DFT results

| crystal | space group | system | theory | remark | result |
|---|---|---|---|---|---|
| monoclinic Cr3Ni7 | C2/m, #12 | - | r²SCAN | - | minimum Cr–Ni interatomic distance 2.48 Å; Ni–Ni nearest-neighbor distance 2.49 Å |
| TiCo3 | R-3m | (0001) surface, 18.4 Å film | BEEF-vdW | doubtful: it includes the strain energy of another functional's geometry | surface energy γ 2.3 J/m^2 |
| I41/amd MoB(001) on F-43m SiGe(110) | - | - | r2SCAN+rVV10 | this method failed a lab check: work of separation | W_sep 2.59 J/m^2 |
| FeRh5Pt2 | I4/mmm | - | r2SCAN + spin-orbit coupling | - | MCA constant 1.01 MJ/m³; anisotropy energy E_ani 0.71 meV per magnetic atom |
| tetragonal ordered Ta5Se0.5S1.5 | P4mm, #99 | - | r2SCAN+rVV10 | - | resistivity × MFP, worst axis 52.4 ×10⁻¹⁶ Ω m² |
| rhombohedral gallium telluride | R-3m, #166 | ultrathin sheet, 2 monolayers | r²SCAN | - | CBM depth below vacuum 3.9 eV |
| monoclinic bismuth telluroiodide | P21/m, #11 | point defect Te_i | r2SCAN+rVV10 with HSE06 band edges | further charges may be stable | (+4/+3) CTL above the VBM 0.29 eV; (+4/+3) CTL below the CBM 1.44 eV; (+3/+2) CTL above the VBM 0.33 eV; (+3/+2) CTL below the CBM 1.40 eV; (+2/+1) CTL above the VBM 0.47 eV; (+2/+1) CTL below the CBM 1.26 eV |
| cubic Hf3SiO8 | P-43m, #215 | point defect Ne_i | the study of a defect (r2SCAN, against HSE06's band edges) | - | defect formation energy at mid-gap under the most favorable growth conditions 3.09 eV; midgap interstitial formation energy E_form relative to the elemental phase 3.09 eV |